r2SCAN+rVV10 gives KBN2H6 [P21] a V_zz at the K nucleus of 1.31 ×10²¹ V/m², a η of the EFG at K of 0.92, an abs(C_Q) for K of 1.92 MHz, a highest ν_NQR(K) of 1.08 MHz, a V_zz at the B nucleus of 0.36 ×10²¹ V/m² and a η of the EFG at B of 0.59. r2SCAN+rVV10 gives AgBr2C4O2 [P2_1/c, #14] a convex hull distance ΔE_hull of 336 meV per atom, an atomization energy per atom of 4.97 eV/atom and a mass per unit volume of 3.94 g/cc.